First-principles data

Calculations on amorphous Al0.57B0.43O1.5 with r²SCAN+rVV10 (remark: a learned potential made the glass) yield a longitudinal speed of sound of 7.01 km/s and a transverse speed of sound of 3.90 km/s.

With r²SCAN + SOC, we obtain for valence-band holes in tetragonal PtFeTi2Sb2 (I-42d, #122) (remark: The undoped crystal's own electrons and holes change the coefficient by 10 μV/K or more up to 10¹⁹ per cm³ at 900 K, and the second set's often at heavier doping and lower temperature too. Those values hang on the gap, and on giving electrons and holes the same relaxation time. HSE06 gives these bands a gap of 1.55 eV) a Seebeck coefficient at 900 K (doping 1e+18 per cm³) of 197 μV/K, a Seebeck coefficient at 900 K (doping 1e+19 per cm³) of 602 μV/K, a Seebeck coefficient at 900 K (doping 1e+20 per cm³) of 443 μV/K and a Seebeck coefficient at 900 K (doping 1e+21 per cm³) of 250 μV/K.

Calculations on monoclinic LuSeO3F (P2_1/m, #11) with SevenNet-l3i5 (machine-learned potential) yield a volume of 16.2 Å³/atom.

Calculations on Ca2InBi3 (C2/c) with r²SCAN+rVV10 yield a mean Bader charge (Ca) of 1.34 e, a mean Bader charge (In) of 0.10 e and a mean Bader charge (Bi) of -0.93 e.

With r2SCAN meta-GGA, we obtain for Fe3Ni12Ru (P4/mmm) a states at the Fermi level per eV per atom of its element (Fe 3d) of 0.31, a states at the Fermi level per eV per atom of its element (Ni 3d) of 0.67 and a states at the Fermi level per eV per atom of its element (Ru 4d) of 0.65.

Calculations on Y4Ga12Al (Im-3m) with r2SCAN meta-GGA yield a colour CIELAB (L*) of 88, a colour CIELAB (a*) of 0.00, a colour CIELAB (b*) of 3 and a colour CIELAB (C*) of 3.

With r2SCAN meta-GGA, we obtain for TlAgTiF6 (P3) an electron effective mass of 15.00 m_e.

With r²SCAN + SOC, we obtain for orthorhombic BiGa4As3 (Amm2, #38) (remark: The undoped crystal's own electrons and holes change the coefficient by 10 μV/K or more up to 10¹⁹ per cm³ at 300 K, up to 10²⁰ at 600 K and up to 10²⁰ at 900 K, and the second set's often at heavier doping and lower temperature too. Those values, of which some even have their sign reversed, hang on the overlap, and on giving electrons and holes the same relaxation time. r2SCAN can close a real gap. HSE06 gives these bands a gap of 0.04 eV) a undoped Seebeck coefficient (a, 300 K) of 16 μV/K, a undoped Seebeck coefficient (a, 600 K) of 20 μV/K, a undoped Seebeck coefficient (a, 900 K) of 5 μV/K, a undoped Seebeck coefficient (b, 300 K) of -14 μV/K, a undoped Seebeck coefficient (b, 600 K) of -76 μV/K and a undoped Seebeck coefficient (b, 900 K) of -116 μV/K.

Calculations on rhombohedral Sc3InN4 (R3m, #160) (+3.6% equibiaxial strain in (0001)) with SevenNet-l3i5 (machine-learned potential) yield an energy relative to the unstrained cell of 27.47 meV/atom and a mean in-plane stress, positive in tension of 7.770 GPa.

Calculations on electrons in the conduction band of triclinic lithium aluminum molybdate (LiAlMo2O8) (P-1, #2) with HSE06 + SOC (remark: The electrons are so heavy that they may hop rather than move in bands, which the calculation assumes) yield a Seebeck coefficient at 300 K (doping 1e+18 per cm³) of -732 μV/K, a Seebeck coefficient at 300 K (doping 1e+19 per cm³) of -534 μV/K, a Seebeck coefficient at 300 K (doping 1e+20 per cm³) of -336 μV/K and a Seebeck coefficient at 300 K (doping 1e+21 per cm³) of -141 μV/K.

Calculations on tetragonal GaAu2AgTe4 (I-42m, #121) with r²SCAN+rVV10 yield an interband ε2 (0.5 eV) of 24, an interband ε2 (0.75 eV) of 20, an interband ε2 (1 eV) of 17, an interband ε2 (1.25 eV) of 6.8, an interband ε2 (1.5 eV) of 3.8 and an interband ε2 (2 eV) of 2.3.

Calculations on monoclinic CrRbCl3 (C2/c, #15) (calculated at 300 K) with r²SCAN+U+rVV10 yield a frequency below which heat is carried in 100 nm grains (50%) of 31 cm-1 and a frequency below which heat is carried in 100 nm grains (90%) of 116 cm-1.

Calculations on Pt2Ga2O7 (Fd-3m) with r2SCAN meta-GGA yield a nearest neighbours (Pt–O) of 1.97 Å and a nearest neighbours (Ga–O) of 2.09 Å.

With r2SCAN meta-GGA, we obtain for cubic MgScYLa (F-43m, #216) a colour CIELAB (L*) of 80, a colour CIELAB (a*) of 4, a colour CIELAB (b*) of -1 and a colour CIELAB (C*) of 4.

Calculations on orthorhombic B5PBi2Sb2 (Imm2, #44) with BLYP (remark: doubtful: the gap is so narrow that the bands may be crossed or inverted) yield a theoretical band gap of 0.12 eV.

With r²SCAN+rVV10, we obtain for orthorhombic CsHTe (Amm2, #38) an electrons per atom (filled shells, Cs 5p) of 6.0, a band centre from the valence band top (filled shells, Cs 5p) of -8.70 eV, an electrons per atom (filled shells, H 1s) of 1.0, a band centre from the valence band top (filled shells, H 1s) of -7.38 eV, an electrons per atom (filled shells, Te 5s) of 1.8 and a band centre from the valence band top (filled shells, Te 5s) of -10.13 eV.

With r²SCAN with HSE06 band edges, we obtain for a vacant Si site in orthorhombic MgBa4Si2N6 (Fddd, #70) (under the most favorable growth conditions for the defect) a formation energy with Fermi level at valence band top (charge +2) of 0.91 eV, a formation energy with Fermi level at valence band top (charge +1) of 2.62 eV, a formation energy with Fermi level at valence band top (charge 0) of 4.44 eV, a formation energy with Fermi level at valence band top (charge -1) of 6.25 eV, a formation energy with Fermi level at valence band top (charge -3) of 10.08 eV and a formation energy with Fermi level at valence band top (charge -4) of 12.27 eV.

With r2SCAN meta-GGA, we obtain for orthorhombic barium manganese tetrafluoride (BaMnF4) (Cmc2_1, #36) a theoretical band gap of 3.43 eV.

Calculations on tetragonal InRu2Hf (P4/mmm, #123) with HSE06 hybrid DFT (remark: without LO-TO splitting) yield a highest zone-center phonon of 239 cm-1.

Calculations on KAgMnBr5 (C2/c) with r²SCAN+U+rVV10 yield a formation energy of -1.04 eV/atom.

Calculations on interstitial B (B_i) diffusion in carbon (C) (diamond-cubic, singly positive) with r2SCAN meta-GGA yield a migration barrier (in all three dimensions) of 0.80 eV.

Calculations on hexagonal AlYGe (P-6m2, #187) with r2SCAN meta-GGA yield a theoretical band gap of 0.00 eV.

Calculations on tetragonal chromium(III) tantalate (CrTaO4) (I4_1md, #109) with r²SCAN+U yield an energy above hull of 0.0 meV/atom, a density of 7.54 g/cm³ and a formation energy with spin-orbit coupling of -2.873 eV/atom.

With revTPSS, we obtain for orthorhombic Au2Ta (Cmmm, #65) a theoretical band gap of 0.00 eV.

With HSE06 + SOC, we obtain for electrons in the conduction band of orthorhombic InNaK2P2 (Ibam, #72) a Seebeck coefficient at 600 K (doping 1e+18 per cm³) of -376 μV/K, a Seebeck coefficient at 600 K (doping 1e+19 per cm³) of -192 μV/K and a Seebeck coefficient at 600 K (doping 1e+20 per cm³) of -90 μV/K.

Calculations on monoclinic Am2CN2Cl2 (C2/m, #12) with r2SCAN meta-GGA yield a formation energy of -1.56 eV/atom.

Calculations on a rhombohedral B(01-12)/monoclinic BiVO4(010) heterostructure with r²SCAN+rVV10 with HSE06 band edges yield a valence offset (film less substrate) of 2.38 eV and a conduction offset (film less substrate) of 1.30 eV.

Calculations on monoclinic RbKO4 (C2/m, #12) with HSE06 hybrid DFT yield a theoretical band gap of 1.92 eV.

Calculations on hexagonal Ta2Ca4O9 (P6_3/m, #176) with r2SCAN meta-GGA yield a field gradient Vzz (Ta) of 25.8 ×10²¹ V/m², a field gradient's asymmetry (Ta) of 0.00, a quadrupole coupling size (Ta) of 1976 MHz and a highest NQR line (Ta) of 424 MHz.

With GAM, we obtain for a neutral Ag self-interstitial in orthorhombic In4CuAg (Fmmm, #69) (simulation box of 24 atoms) (remark: doubtful) a density of states within about 0.4 eV of the Fermi level of 0.302 states/eV per atom.

With r2SCAN meta-GGA, we obtain for tetragonal Sn2Zn3K2Sb6 (I-4, #82) a density of 5.20 g/cm³, an energy above competing phases of 59 meV/atom and a cohesive energy of 2.36 eV/atom.

With DFT (PBEsol), we obtain for tetragonal Ga3InBa2Ge4 (P-4m2, #115) a density of states within about 0.4 eV of the Fermi level of 0.368 states/eV per atom.